Computed values

- In2SnGeO6 [R3]: PBEsol cell volume V (hexagonal axes) 384.5 Å³, number of formula units Z 3
- LiRbTeCl6 [P312]: HSE06 cell volume V (9 atoms) 285.3 Å³
- C13H12BrF3O2 [P21]: r2SCAN+rVV10 cell volume V 628.7 Å³, number of atoms in the cell 62
- Zn2GeSiSb4 [I-4]: PBEsol cell volume V 440.8 Å³, number of formula units Z 2
- Ni3Ti2Mg [P4/mmm]: PBEsol cell volume V 81.55 Å³, number of formula units Z 1, volume per atom 13.59 Å³
- CrRh5Pt6 [Immm]: r2SCAN cell volume V (Z = 2) 348.0 Å³
- LiZnSn [F-43m]: r2SCAN+rVV10 cell volume V (12 atoms) 238.9 Å³
- AlLiPdSc [I-4m2]: BEEF-vdW cell volume V (8 atoms) 130.5 Å³